First-principles data

Formula	Symmetry	Method	Remark	Result
CsTl2AcI6	R3	r2SCAN+rVV10	-	energy above the ground-state hull 81 meV per atom; cohesive energy per atom 3.12 eV atom⁻¹; volumetric mass density 4.98 g/cm^3; formation energy with SOC -1.275 eV atom⁻¹
Na3Ho2ErS6	C2/m	DFT-r2SCAN	4f levels left out	energy above the ground-state hull 0.0 meV per atom; volumetric mass density 4.72 g/cm^3
FeSCl7	P21/c	r2SCAN+U+rVV10	-	energy above the ground-state hull 0.0 meV per atom; volumetric mass density 2.22 g/cm^3
Ca2OClF	C2/m	DFT-r2SCAN	-	energy above the ground-state hull 67 meV per atom; cohesive energy per atom 5.17 eV atom⁻¹; volumetric mass density 2.69 g/cm^3